Computed values

Crystal  Symmetry  Method  Width of the transparency window above the lowest plasmon [eV]  Hyperbolic bandwidth [eV]  Chroma C*  L*  a* value  b*
half-Heusler AuLiSb  -  r2SCAN  0.00  0.00  56  77  11  55
Li₃Pd₂Si₂Zn  R3m, rhombohedral  r2SCAN  0.00  0.00  44  79  22  38